| crystal | space group | system | theory | formation energy per atom [eV/atom] |
|---|---|---|---|---|
| NbSi | Fm-3m | no spin | DFT (r2SCAN) | -0.23 |
| Sr2H2S | P-3m1 | - | DFT (r2SCAN) | -1.36 |
| Ba2LuTaS6 | P21/c | - | hybrid DFT (HSE06) | -1.90 |
| Hf4N | Cmmm | - | TPSS | -0.77 |
| YSc2ZnN | P4/mmm | - | DFT (r2SCAN) | -1.01 |
| Cd0.114Mg0.886Te | F-43m | random alloy | r²SCAN+rVV10 | -0.97 |
| La4RuPt | C2/c | - | DFT (r2SCAN) | -0.58 |
| Ge0.75Sn0.25Se | Pnma | random alloy | r²SCAN+rVV10 | -0.28 |